DFT results

According to r2SCAN with HSE06 band edges, interstitial oxygen in LaTa₃O₉ (Pnma, orthorhombic) has a transition level ε(2+/+) measured down from the CBM of 4.28 eV, a transition level ε(+/0) measured from the VBM of 1.10 eV, a donor ionization energy (+/0) of 3.19 eV, a transition level ε(0/2-) measured from the VBM of 1.56 eV and a transition level ε(0/2-) measured down from the CBM of 2.73 eV.